Computed values

TaS2 in Fmm2, started as Fmm2 by r2SCAN+D3(BJ) → length of lattice vector a 3.327 Å, b lattice parameter 12.37 Å, lattice constant c 5.735 Å, mass per unit volume 6.900 g/cm³, average distance from each atom to its closest neighbor 2.463 Å, d$_{min}$(Ta–any atom) 2.463 Å [observed: TaS2 (hexagonal): density 6.86 g/cm³ (298 K)]
Cs$_{4}$PtO$_{4}$ in I4/m, tetragonal, nitrogen incorporated on the oxygen sublattice (N$_\text{O}$), 1 in 16 by DFT-r2SCAN → length of lattice vector a 8.598 Å, lattice constant c 5.978 Å, mean shortest interatomic distance from the doping site 1.773 Å, relative variation of the volume per atom 0.440 %
Mg$_{2}$Hf$_{2}$Pt$_{3}$ in R$\bar{3}$m, rhombohedral, tantalum incorporated on the hafnium sublattice (Ta$_\text{Hf}$), 1 in 8 by DFT-r2SCAN → length of lattice vector a 4.582 Å, lattice constant c 21.76 Å, mean dopant–neighbour distance over the 13 closest atoms 2.990 Å, relative variation of the volume per atom -0.414 %
In$_{4}$Al$_{2}$Sb$_{3}$As$_{3}$ in P$\bar{4}$m2, tetragonal, +2.4% biaxial strain in the (001) plane by DFT-r2SCAN → length of lattice vector a 4.485 Å, lattice constant c 18.14 Å, mass per unit volume 5.019 g/cm³, average distance from each atom to its closest neighbor 2.667 Å, shortest center-to-vertex distance in the Sb coordination polyhedron 2.683 Å, first-shell Sb bond distance (max.) 2.812 Å
Ge$_{4}$C in P$\bar{1}$, triclinic, gallium incorporated on the germanium sublattice (Ga$_\text{Ge}$) (site 1 of 4), 1 in 24 by DFT-r2SCAN → length of lattice vector a 3.631 Å, b lattice parameter 5.328 Å, lattice constant c 9.795 Å, mean dopant–neighbour distance over the 2 closest atoms 2.155 Å, relative variation of the volume per atom -0.348 %
Zr$_{6}$MnSn$_{2}$ in P$\bar{6}$2m, hexagonal, at 8 GPa by DFT-r2SCAN → length of lattice vector a 7.849 Å, lattice constant c 3.403 Å, mass per unit volume 7.681 g/cm³, average distance from each atom to its closest neighbor 2.781 Å, shortest center-to-vertex distance in the Zr coordination polyhedron 2.560 Å, first-shell Zr bond distance (max.) 3.403 Å
Sc$_{5}$Co$_{2}$Au in Fmmm, orthorhombic, copper incorporated on the gold sublattice (Cu$_\text{Au}$), 1 in 4 by DFT-r2SCAN → length of lattice vector a 9.669 Å, b lattice parameter 9.689 Å, lattice constant c 12.82 Å, mean dopant–neighbour distance over the 10 closest atoms 2.950 Å, relative variation of the volume per atom -0.794 %
HfTe in P$\bar{6}$m2, hexagonal, at 8 GPa by DFT-r2SCAN → length of lattice vector a 3.644 Å, lattice constant c 3.814 Å, mass per unit volume 11.59 g/cm³, average distance from each atom to its closest neighbor 2.840 Å, shortest center-to-vertex distance in the Hf coordination polyhedron 2.840 Å, first-shell Hf bond distance (max.) 2.840 Å
Pb$_{2}$Sn$_{4}$S$_{3}$Se$_{3}$ in P2/m, monoclinic, gallium incorporated on the tin sublattice (Ga$_\text{Sn}$) (site 1 of 2), 1 in 8 by DFT-PBEsol → length of lattice vector a 7.173 Å, b lattice parameter 4.116 Å, lattice constant c 10.22 Å, mean dopant–neighbour distance over the 6 closest atoms 2.891 Å, relative variation of the volume per atom -1.693 %
MoSSe in Cm, monoclinic by r2SCAN+D3(BJ) → length of lattice vector a 12.81 Å, b lattice parameter 3.237 Å, lattice constant c 5.592 Å, mass per unit volume 5.973 g/cm³, average distance from each atom to its closest neighbor 2.438 Å, mean bond length at the Mo site for 6-fold coordination 2.463 Å
Ni$_{4}$ZnSb in C2/m, monoclinic by DFT-r2SCAN → length of lattice vector a 4.408 Å, b lattice parameter 7.855 Å, lattice constant c 4.401 Å, mass per unit volume 9.436 g/cm³, average distance from each atom to its closest neighbor 2.549 Å, interaxial angle β in the conventional cell 103.0 °
TaW$_{2}$Mo in Pm, monoclinic by DFT-r2SCAN → length of lattice vector a 2.772 Å, b lattice parameter 4.501 Å, lattice constant c 5.295 Å, mass per unit volume 16.46 g/cm³, average distance from each atom to its closest neighbor 2.752 Å, interaxial angle β in the conventional cell 100.1 °
LaScIn$_{2}$O$_{6}$ in R$\bar{3}$, rhombohedral, -1.6% uniaxial strain along [11-20] by DFT-r2SCAN → length of lattice vector a 5.532 Å, lattice constant c 17.23 Å, mass per unit volume 5.622 g/cm³, average distance from each atom to its closest neighbor 2.143 Å, shortest center-to-vertex distance in the In coordination polyhedron 2.102 Å, first-shell In bond distance (max.) 2.307 Å
HgZn4S2Se3 in R3m, -0.8% biaxial strain in the (10-10) plane by DFT-HSE06 → length of lattice vector a 4.032 Å, lattice constant c 48.96 Å, mass per unit volume 5.556 g/cm³, average distance from each atom to its closest neighbor 2.411 Å, shortest center-to-vertex distance in the Zn coordination polyhedron 2.331 Å, first-shell Zn bond distance (max.) 2.466 Å
Ti$_{5}$WCo$_{4}$ in P4/mmm, tetragonal, at 4 GPa by DFT-r2SCAN → length of lattice vector a 3.010 Å, lattice constant c 14.62 Å, mass per unit volume 8.264 g/cm³, average distance from each atom to its closest neighbor 2.564 Å, average distance from the Co site to its 8 nearest neighbors 2.564 Å
Ca$_{4}$AgAu$_{2}$Bi in R$\bar{3}$m, rhombohedral by DFT-r2SCAN → length of lattice vector a 5.104 Å, lattice constant c 28.27 Å, mass per unit volume 6.803 g/cm³, average distance from each atom to its closest neighbor 3.090 Å